First-principles data

Sc2SnTe4 (space group Cmmm, #65) | PET-OMat-S (machine-learned potential) | mean atomic volume 30.0 Å³ per atom
C10H10N4OS (space group P-1, #2) | r²SCAN+rVV10 | mean atomic volume 9.7 Å³ per atom
WCo2Ir (space group Cmcm, #63) | r²SCAN | mean atomic volume 12.6 Å³ per atom
LaAgInGa2 (space group Imm2, #44) | PBEsol+D3 | mean atomic volume 21.1 Å³ per atom